Calculated properties

* LiAu3Sn4 (space group P63mc): DFT-r2SCAN gold 5d density of states at the Fermi energy per eV per gold atom 0.071, tin 5s density of states at the Fermi energy per eV per tin atom 0.061, tin 5p density of states at the Fermi energy per eV per tin atom 0.36
* AuPd2Ba (space group R-3m): DFT-r2SCAN barium 5d density of states at the Fermi energy per eV per barium atom 0.24, palladium 4d density of states at the Fermi energy per eV per palladium atom 0.19, gold 5d density of states at the Fermi energy per eV per gold atom 0.088
* SnAu5Ca2 (space group I4mm): DFT-r2SCAN calcium 3d density of states at the Fermi energy per eV per calcium atom 0.32, gold 5d density of states at the Fermi energy per eV per gold atom 0.064, tin 5s density of states at the Fermi energy per eV per tin atom 0.066, tin 5p density of states at the Fermi energy per eV per tin atom 0.47
* Zr4Cu3 (space group I4/mmm): DFT-r2SCAN zirconium 4d density of states at the Fermi energy per eV per zirconium atom 0.78, copper 3d density of states at the Fermi energy per eV per copper atom 0.090
* Pb6Se5 (space group C2/m): r2SCAN+rVV10 lead 6s density of states at the Fermi energy per eV per lead atom 0.008, lead 6p density of states at the Fermi energy per eV per lead atom 0.10, selenium 4p density of states at the Fermi energy per eV per selenium atom 0.027
* GaMg16Ba2 (space group R3m): DFT-r2SCAN barium 5d density of states at the Fermi energy per eV per barium atom 1.11, gallium 4s density of states at the Fermi energy per eV per gallium atom 0.036, gallium 4p density of states at the Fermi energy per eV per gallium atom 0.57
* IrFeCr (space group P-6m2): DFT-r2SCAN chromium 3d density of states at the Fermi energy per eV per chromium atom 0.49, iron 3d density of states at the Fermi energy per eV per iron atom 0.28, iridium 5d density of states at the Fermi energy per eV per iridium atom 0.51
* ZnCo3Cr2 (space group P4/mmm): DFT-r2SCAN chromium 3d density of states at the Fermi energy per eV per chromium atom 0.94, cobalt 3d density of states at the Fermi energy per eV per cobalt atom 0.43, zinc 3d density of states at the Fermi energy per eV per zinc atom 0.021
* PtPdIrRu (space group P4mm): DFT-r2SCAN ruthenium 4d density of states at the Fermi energy per eV per ruthenium atom 1.05, iridium 5d density of states at the Fermi energy per eV per iridium atom 0.82, palladium 4d density of states at the Fermi energy per eV per palladium atom 0.83, platinum 5d density of states at the Fermi energy per eV per platinum atom 0.57
* Co8Mg3Sc (space group P3m1): DFT-r2SCAN scandium 3d density of states at the Fermi energy per eV per scandium atom 0.46, cobalt 3d density of states at the Fermi energy per eV per cobalt atom 0.83
* Zn5AgRh2Mg2 (space group P4/mbm): DFT-r2SCAN rhodium 4d density of states at the Fermi energy per eV per rhodium atom 0.37, silver 4d density of states at the Fermi energy per eV per silver atom 0.035, zinc 3d density of states at the Fermi energy per eV per zinc atom 0.007
* Ru3Y2Ge (space group R-3m): DFT-r2SCAN yttrium 4d density of states at the Fermi energy per eV per yttrium atom 0.46, ruthenium 4d density of states at the Fermi energy per eV per ruthenium atom 0.84, germanium 4s density of states at the Fermi energy per eV per germanium atom 0.036, germanium 4p density of states at the Fermi energy per eV per germanium atom 0.29